Calculated properties

Na₂Li₂SeS₃ (space group P3m1) was studied in PBE, where its cell volume equals 164.1 Å³, its number of formula units Z equals 1 and its volume per atom equals 20.52 Å³.
Within r2SCAN, ordered Mg₀.₃Zn₀.₇F₂ (space group Cmmm) is found to have a cell volume (60 atoms) of 679.2 Å³.
Al6Pb5 (space group R-3c) was studied in PBEsol, where its cell volume (hexagonal axes) equals 1742 Å³ and its number of formula units Z equals 6.
Within MACE-MPA-0 (machine-learned potential), VGa₂ (space group P6₂22) is found to have a cell volume (Z = 3) of 135.4 Å³.
Within PBE, Ir₄ZnB₃ (space group Pmmm) is found to have a cell volume of 187.2 Å³ and a number of atoms in the cell of 16.
BaCeCuTeS₂ (space group Cmcm) was studied in r2SCAN+rVV10, where its cell volume (24 atoms) equals 689.3 Å³.
Within PBEsol, Zn2CdS3 (space group Cmc21) is found to have a cell volume (24 atoms) of 502.1 Å³.
Within PBEsol, RhCo₂Ni (space group P3m1) is found to have a cell volume (4 atoms) of 45.67 Å³.
Within r2SCAN, Cs₂SnBr₄Cl₂ (space group I4/mmm) is found to have a cell volume of 633.8 Å³ and a number of atoms in the cell of 18.
Within vdW-DF-cx, IrPt₂Ag (space group Pmmm) is found to have a cell volume of 61.12 Å³ and a number of atoms in the cell of 4.
La₂Rh₃Ga (space group R3̄m) was studied in r2SCAN+rVV10, where its cell volume (hexagonal axes) equals 338.2 Å³ and its number of atoms in the cell equals 18.
IrCo₆ (space group C2/m) was studied in MACE-MPA-0 (machine-learned potential), where its cell volume equals 162.4 Å³, its number of atoms in the cell equals 14 and its volume per atom equals 11.60 Å³.
Within PET-OMat-S (machine-learned potential), In₄N₂PAs (space group Pm) is found to have a cell volume (Z = 1) of 173.4 Å³ and a volume per atom of 21.68 Å³.
Within MACE-MPA-0 (machine-learned potential), GdMnRuGe₂ (space group I4̄m2) (remark: not the ground state) is found to have a cell volume of 177.1 Å³, a number of atoms in the cell of 10 and a volume per atom of 17.71 Å³.
Within PET-MAD-S 1.6 (machine-learned potential), V₃Co (space group Pm3̄n) is found to have a cell volume (8 atoms) of 97.34 Å³ and a volume per atom of 12.17 Å³.
Within PBEsol, Sr₄Ga₆O₁₃ (space group I4̄3m) is found to have a cell volume of 790.7 Å³ and a number of atoms in the cell of 46.
PtAgBi2 (space group P-3m1) was studied in r2SCAN+rVV10, where its cell volume equals 96.44 Å³ and its number of formula units Z equals 1.
Sr₂AgGe (space group Amm2) was studied in r2SCAN+rVV10, where its cell volume equals 241.3 Å³ and its number of formula units Z equals 2.
Within PBE, WMoCGe (space group P3m1) is found to have a cell volume (Z = 1) of 52.72 Å³.
Within PBE, IrCu (space group P4/mmm) is found to have a cell volume (Z = 1) of 26.87 Å³.
Within SCAN, zinc-blende CdTe (space group F-43m) is found to have a cell volume of 275.7 Å³ and a number of atoms in the cell of 8.
Ca₂NiRhSn₂ (space group Pmc2₁) was studied in r2SCAN, where its cell volume equals 256.1 Å³ and its number of atoms in the cell equals 12.
Within r2SCAN, ZrN (space group P6̄2m) is found to have a cell volume of 79.22 Å³ and a number of formula units Z of 3.
Co₃Cu₅ (space group P4/mmm) was studied in PBEsol, where its cell volume (8 atoms) equals 87.76 Å³.